DFT results

Tl3TbAs2O6 (space group P-3m1) was studied in DFT-HSE06 (remark: 4f levels left out), where its computed band gap equals 3.50 eV. Within AM05+SOC, Hf2VS6 (space group #148) (at 2 GPa) is found to have a computed band gap of 0.00 eV. Fe4CoSn2 (space group R-3m) (at 3 GPa) was studied in DFT-r2SCAN, where its computed band gap equals 0.00 eV. Within DFT-r2SCAN, La3Zn2Ge2 (space group #71) (no spin) is found to have a computed band gap of 0.00 eV. Within DD-r²SCANH with spin-orbit coupling, Mg2ScNbO6 (space group #146) is found to have a computed band gap of 6.35 eV. C24H42As2Cl2Pd (space group #2) was studied in DFT-HSE06, where its computed band gap equals 3.55 eV. AuGaS2 (space group #166) was studied in DFT-HSE06, where its computed band gap equals 1.52 eV. Within DFT-HSE06, C10H10Br2Cl4CoN2 (space group #2) is found to have a computed band gap of 3.37 eV. Within DFT-HSE06, Ca2CrNb2O8 (space group #2) is found to have a computed band gap of 2.81 eV. Within DFT-HSE06, BiTa3(PO4)6 (space group #146) is found to have a computed band gap of 4.56 eV. Within rSCAN, Cr3S4 (space group R-3) (at 4 GPa) is found to have a computed band gap of 0.00 eV. Within DFT-HSE06, LiMgCd3InO6 (space group #43) is found to have a computed band gap of 2.14 eV.